Simulation summary

## Mn<sub>6</sub>RuIr (space group P4/m, no. 83)
r²SCAN results
field gradient's asymmetry (Ru): 0.00

## PbHgI<sub>2</sub> (space group R3m, no. 160)
r2SCAN+rVV10 results
field gradient's asymmetry (Pb): 0.00

## Rb<sub>2</sub>MgCrF<sub>6</sub> (space group I4/mmm, no. 139)
r2SCAN+U results
field gradient's asymmetry (Rb): 0.00
field gradient's asymmetry (Mg): 0.00

## AgCu3Ni4O12 (space group Im-3)
r2SCAN+U results
field gradient's asymmetry (Ni): 0.00
quadrupole coupling size (Ni): 5.92 MHz
highest NQR line (Ni): 2.96 MHz
field gradient Vzz (O): -11.7 ×10²¹ V/m²
field gradient's asymmetry (O): 0.16
quadrupole coupling size (O): 7.25 MHz

## lead nickel tungstate (space group Fm-3m, no. 225)
r2SCAN+U results
field gradient's asymmetry (W): 0.00
field gradient Vzz (O): 1.86 ×10²¹ V/m²
field gradient's asymmetry (O): 0.00
quadrupole coupling size (O): 1.15 MHz
highest NQR line (O): 0.346 MHz

## tetragonal Au₂SmSi₂ (space group I4/mmm, tetragonal)
r²SCAN results
field gradient's asymmetry (Si): 0.00

## Rb<sub>2</sub>NaVBr<sub>6</sub> (space group Fm-3m, no. 225)
r2SCAN+U+rVV10 results
field gradient's asymmetry (V): 0.00
quadrupole coupling size (V): 9.00 MHz
highest NQR line (V): 1.93 MHz
field gradient Vzz (Br): 20.1 ×10²¹ V/m²
field gradient's asymmetry (Br): 0.19
quadrupole coupling size (Br): 150 MHz

## LiSr4B3N6 (space group Im-3m)
r²SCAN results
field gradient's asymmetry (B): 0.00
quadrupole coupling size (B): 3.40 MHz
highest NQR line (B): 1.70 MHz
field gradient Vzz (N): -0.59 ×10²¹ V/m²
field gradient's asymmetry (N): 0.00
quadrupole coupling size (N): 0.289 MHz

## RbNa3Pa4O12 (space group Im-3)
r²SCAN results
field gradient's asymmetry (Pa): 0.00
field gradient Vzz (O): 0.149 ×10²¹ V/m²
field gradient's asymmetry (O): 0.71
quadrupole coupling size (O): 0.092 MHz
highest NQR line (O): 0.026 MHz

## Cs6YS4 (space group P63mc)
r2SCAN+rVV10 results
field gradient's asymmetry (Y): 0.00

## HfRh<sub>2</sub>IrB (space group P4/mmm, no. 123)
r²SCAN results
field gradient's asymmetry (Hf): 0.00

## Li<sub>2</sub>Mg<sub>2</sub>Rh<sub>2</sub>InGa (space group P-4m2, no. 115)
r²SCAN results
field gradient's asymmetry (Ga): 0.00
quadrupole coupling size (Ga): 3.62 MHz
highest NQR line (Ga): 1.81 MHz